DFT results

r2SCAN+rVV10 run on NaBH4 (P42/nmc) finished: volume of the unit cell = 104.6 Å³, number of formula units Z = 2
r²SCAN run on Y2IrGe (P2_1/m, No. 11) finished: volume of the unit cell = 179.4 Å³, number of atoms in the cell = 8
GGA-PBE run on ordered Ga0.5Al0.5Sb (R3m, No. 160) finished: volume of the unit cell (hexagonal axes) = 364.9 Å³, number of atoms in the cell = 12
r2SCAN+rVV10 run on TaW2MoS8 (Pmm2) finished: volume of the unit cell (12 atoms) = 220.8 Å³, volume per atom = 18.40 Å³
PET-OMat-S (machine-learned potential) run on Mo2VSi6 (C222, No. 21) finished: volume of the unit cell (Z = 2) = 239.2 Å³
PET-MAD-S 1.6 (machine-learned potential) run on Hf2VTaSi4 (Pmmm, No. 47) finished: volume of the unit cell (Z = 1) = 127.3 Å³
r²SCAN run on Ba2ZnF6 (Cmce, No. 64) finished: volume of the unit cell (Z = 4) = 542.5 Å³
HSE run on Ru (Pm-3n, No. 223) finished: volume of the unit cell = 109.1 Å³, number of atoms in the cell = 8
GGA-PBEsol run on Cu2AuSn (Fm-3m, No. 225) finished: volume of the unit cell (16 atoms) = 246.9 Å³, volume per atom = 15.43 Å³
PET-OMat-S+D3(BJ) (machine-learned potential) run on Sb2SSeTe (P21/m) finished: volume of the unit cell = 276.4 Å³, number of atoms in the cell = 10, volume per atom = 27.64 Å³
r²SCAN run on ordered Ni2Ge0.5Si0.5 (Pmn2_1, No. 31) finished: volume of the unit cell (12 atoms) = 133.4 Å³
r²SCAN run on MgHgZnCdTe4 (Cm, No. 8) finished: volume of the unit cell = 531.7 Å³, number of atoms in the cell = 16